DFT results

When trigonal CoNiCuSn$_{2}$ (No. 156) is calculated with DFT-PBEsol, the unit cell volume is 76.77 Å³ and the number of formula units Z is 1.